Computed values

| crystal | space group | case | method | remark | result | measured |
|---|---|---|---|---|---|---|
| tetragonal TiRuNiAl | P4mm | - | DFT (PBEsol) | - | lowest zone-center optical phonon frequency (negative if imaginary) 171.7 cm^-1; average linear thermal expansion coefficient at 300 K 8.522 ×10⁻⁶ K⁻¹; linear thermal expansion coefficient perpendicular to the c axis at 300 K 6.563 ×10⁻⁶ K⁻¹; linear thermal expansion coefficient parallel to the c axis at 300 K 12.44 ×10⁻⁶ K⁻¹; macroscopic Grüneisen parameter at 300 K 1.765; isobaric heat capacity Cp at T = 300 K 92.48 J/(mol K) | - |
| Ta2Ni | I4/mmm | on the lattice of Ta2Pt | PBEsol+DMFT | - | Sommerfeld constant 8.427 mJ/(mol K²) | - |
| monoclinic NiPd3Sn6 | P21/c | - | DFT (r2SCAN) | - | formation energy relative to the convex hull 82 meV atom⁻¹; cohesive energy (E_coh) 3.91 eV/atom; electronic DOS g(EF) 0.38 per eV per atom; band-structure Sommerfeld coefficient γ_band 9.0 mJ/(mol K²); volumetric mass density 8.75 g/cm³; DFT+SOC formation energy -0.257 eV/atom | - |
| TaRuN | P4/nmm | - | PBEsol+DMFT | - | Sommerfeld constant 5.019 mJ/(mol K²) | - |
| orthorhombic CrPt | Pmma | - | PBEsol+DMFT | not the ground state | Sommerfeld constant 7.686 mJ/(mol K²) | - |
| cubic LiRh2Ga | Fm-3m | - | DFT (r2SCAN) | - | formation energy relative to the convex hull 9 meV atom⁻¹; cohesive energy (E_coh) 4.38 eV/atom; electronic DOS g(EF) 0.52 per eV per atom; band-structure Sommerfeld coefficient γ_band 4.88 mJ/(mol K²); volumetric mass density 9.18 g/cm³ | - |
| orthorhombic MgNi2O4 | Pbcm | - | r2SCAN+U | - | formation energy relative to the convex hull 73 meV atom⁻¹; electronic DOS g(EF) 0.014 per eV per atom; band-structure Sommerfeld coefficient γ_band 0.21 mJ/(mol K²); volumetric mass density 5.44 g/cm³ | - |
| La2Pt2GeAs | P-6m2 | - | DFT (r2SCAN) | - | formation energy relative to the convex hull 15 meV atom⁻¹; cohesive energy (E_coh) 5.66 eV/atom; electronic DOS g(EF) 0.48 per eV per atom; band-structure Sommerfeld coefficient γ_band 6.84 mJ/(mol K²); volumetric mass density 9.90 g/cm³; DFT+SOC formation energy -1.313 eV/atom | - |
| SrCaTe2 | R-3m | - | DFT (PBEsol) | - | entropy S at T = 298.15 K 172.64 J/(mol K) | - |
| tetragonal BiCoIrO6 | P42nm | - | r2SCAN+U | - | vib. entropy (50 K) 11.7 J/(mol K); vib. entropy (100 K) 44.1 J/(mol K); vib. entropy (200 K) 115.2 J/(mol K); vib. entropy (298 K) 177.3 J/(mol K); vib. entropy (600 K) 313.2 J/(mol K); vib. entropy (1000 K) 423.0 J/(mol K) | - |
| tetragonal PtIn5 | I4/mcm | - | DFT (r2SCAN) | - | formation energy relative to the convex hull 39 meV atom⁻¹; cohesive energy (E_coh) 3.22 eV/atom; electronic DOS g(EF) 0.19 per eV per atom; band-structure Sommerfeld coefficient γ_band 2.64 mJ/(mol K²); volumetric mass density 9.20 g/cm³; DFT+SOC formation energy -0.263 eV/atom | - |
| rhombohedral Na5Ce3Se8 | R-3m | - | r2SCAN+rVV10 | - | formation energy relative to the convex hull 15 meV atom⁻¹; cohesive energy (E_coh) 4.24 eV/atom; electronic DOS g(EF) 0.92 per eV per atom; band-structure Sommerfeld coefficient γ_band 34.6 mJ/(mol K²); volumetric mass density 4.63 g/cm³ | - |
| rhombohedral Cs2Mg3ScF12 | R-3m | - | DFT (r2SCAN) | - | formation energy relative to the convex hull 30 meV atom⁻¹; cohesive energy (E_coh) 4.71 eV/atom; electronic DOS g(EF) 0.47 per eV per atom; band-structure Sommerfeld coefficient γ_band 19.8 mJ/(mol K²); volumetric mass density 3.56 g/cm³ | - |
| cubic NbCoRhIn | F-43m | - | DFT (r2SCAN) | - | formation energy relative to the convex hull 0.0 meV atom⁻¹; cohesive energy (E_coh) 5.09 eV/atom; electronic DOS g(EF) 0.14 per eV per atom; band-structure Sommerfeld coefficient γ_band 1.28 mJ/(mol K²); volumetric mass density 9.84 g/cm³ | - |
| Cu4Zn3Ga | P4/mmm | - | DFT (r2SCAN) | - | formation energy relative to the convex hull 20 meV atom⁻¹; cohesive energy (E_coh) 2.96 eV/atom; electronic DOS g(EF) 0.22 per eV per atom; band-structure Sommerfeld coefficient γ_band 4.08 mJ/(mol K²); volumetric mass density 8.58 g/cm³ | - |
| α-rhombohedral B | - | at 10 GPa | PET-OMAD-S (machine-learned potential) | - | entropy S at T = 298.15 K 4.904 J/(mol K) | B (phase not stated) at ambient pressure: standard entropy 1.403 cal/(mol K) (298 K, crystalline boron) |
| rhombohedral Ag6MnF12 | R-3 | - | r2SCAN+U | - | CV,m at 50 K 158 J/(mol K); CV,m at 100 K 276 J/(mol K); CV,m at 200 K 386 J/(mol K); CV,m at 298 K 428 J/(mol K); CV,m at 600 K 460 J/(mol K); CV,m at 1000 K 469 J/(mol K) | - |
| hexagonal LaPtSi | P-6m2 | - | DFT (r2SCAN) | - | formation energy relative to the convex hull 33 meV atom⁻¹; cohesive energy (E_coh) 5.98 eV/atom; electronic DOS g(EF) 0.65 per eV per atom; band-structure Sommerfeld coefficient γ_band 4.59 mJ/(mol K²); volumetric mass density 8.93 g/cm³; DFT+SOC formation energy -1.211 eV/atom | - |
| tetragonal K4Li4SeS3 | I4mm | - | DFT (PBEsol) | - | ε∞ (isotropic average) 3.845; average linear thermal expansion coefficient at 300 K 27.20 ×10⁻⁶ K⁻¹; macroscopic Grüneisen parameter at 300 K 1.364; isobaric heat capacity Cp at T = 300 K 281.8 J/(mol K); entropy S at T = 298.15 K 363.4 J/(mol K); polarization-averaged long-wavelength refractive index 1.961 | - |
| monoclinic FePd2Te6 | C2/m | - | r2SCAN+rVV10 | - | formation energy relative to the convex hull 30 meV atom⁻¹; cohesive energy (E_coh) 3.44 eV/atom; electronic DOS g(EF) 0.50 per eV per atom; band-structure Sommerfeld coefficient γ_band 10.71 mJ/(mol K²); volumetric mass density 7.77 g/cm³; DFT+SOC formation energy -0.234 eV/atom | - |
| a-Si–C (5 at.% Si and 95 at.% C, 2.289 g/cc) | - | - | r2SCAN+rVV10 | a learned potential made the glass | vibrational entropy (300 K) 0.783 k_B per atom; ZPE 157 meV atom⁻¹ | - |
| tetragonal VAgSb | P4/nmm | - | DFT (r2SCAN) | - | formation energy relative to the convex hull 163 meV atom⁻¹; cohesive energy (E_coh) 3.38 eV/atom; electronic DOS g(EF) 0.45 per eV per atom; band-structure Sommerfeld coefficient γ_band 3.15 mJ/(mol K²); volumetric mass density 7.56 g/cm³; DFT+SOC formation energy -0.017 eV/atom | - |
| tetragonal Ni5B3 | I4/mcm | - | DFT (r2SCAN) | - | formation energy relative to the convex hull 38 meV atom⁻¹; cohesive energy (E_coh) 5.48 eV/atom; electronic DOS g(EF) 0.45 per eV per atom; band-structure Sommerfeld coefficient γ_band 8.40 mJ/(mol K²); volumetric mass density 8.02 g/cm³ | - |
| monoclinic Ca2CoAu3 | C2/m | - | PBEsol+DMFT | - | Sommerfeld constant 14.658 mJ/(mol K²) | - |
| orthorhombic ordered BaSe0.5S0.5 | Pmmn | - | r2SCAN+rVV10 | - | CV,m at 50 K 23.4 J/(mol K); CV,m at 100 K 39.4 J/(mol K); CV,m at 200 K 46.8 J/(mol K); CV,m at 298 K 48.4 J/(mol K); CV,m at 600 K 49.6 J/(mol K); CV,m at 1000 K 49.8 J/(mol K) | - |
| zincblende Si0.5Ge0.5 | - | at 4.5 GPa | DFT (r2SCAN) | - | average linear thermal expansion coefficient at 300 K 2.981 ×10⁻⁶ K⁻¹; macroscopic Grüneisen parameter at 300 K 0.539; isobaric heat capacity Cp at T = 300 K 21.08 J/(mol K); entropy S at T = 298.15 K 23.95 J/(mol K) | - |
| tetragonal MgHgSi2As4 | I-4 | - | DFT (r2SCAN) | - | CV,m at 50 K 56.8 J/(mol K); CV,m at 100 K 108.0 J/(mol K); CV,m at 200 K 160.8 J/(mol K); CV,m at 298 K 180.0 J/(mol K); CV,m at 600 K 194.4 J/(mol K); CV,m at 1000 K 197.6 J/(mol K) | - |
| hexagonal La2PtSi3 | P6/mmm | - | DFT (r2SCAN) | - | formation energy relative to the convex hull 0.0 meV atom⁻¹; cohesive energy (E_coh) 5.69 eV/atom; electronic DOS g(EF) 0.50 per eV per atom; band-structure Sommerfeld coefficient γ_band 7.02 mJ/(mol K²); volumetric mass density 7.01 g/cm³; DFT+SOC formation energy -1.098 eV/atom | - |
| tetragonal BaAgSn3 | I4mm | - | DFT (r2SCAN) | - | formation energy relative to the convex hull 0.0 meV atom⁻¹; cohesive energy (E_coh) 3.38 eV/atom; electronic DOS g(EF) 0.25 per eV per atom; band-structure Sommerfeld coefficient γ_band 2.90 mJ/(mol K²); volumetric mass density 6.88 g/cm³; DFT+SOC formation energy -0.443 eV/atom | - |
| tetragonal NiRh5Al4 | P4/mmm | - | DFT (r2SCAN) | - | formation energy relative to the convex hull 23 meV atom⁻¹; cohesive energy (E_coh) 5.55 eV/atom; electronic DOS g(EF) 0.31 per eV per atom; band-structure Sommerfeld coefficient γ_band 7.4 mJ/(mol K²); volumetric mass density 8.66 g/cm³ | - |
| ZrVO4 | C2/m | - | r2SCAN+U | - | vib. entropy (50 K) 5.4 J/(mol K); vib. entropy (100 K) 23.4 J/(mol K); vib. entropy (200 K) 68.4 J/(mol K); vib. entropy (298 K) 108.0 J/(mol K); vib. entropy (600 K) 196.2 J/(mol K); vib. entropy (1000 K) 268.8 J/(mol K) | - |
| rhombohedral La3Rh7Zn2 | R-3m | - | DFT (r2SCAN) | - | formation energy relative to the convex hull 0.0 meV atom⁻¹; cohesive energy (E_coh) 5.08 eV/atom; electronic DOS g(EF) 0.45 per eV per atom; band-structure Sommerfeld coefficient γ_band 12.6 mJ/(mol K²); volumetric mass density 9.79 g/cm³ | - |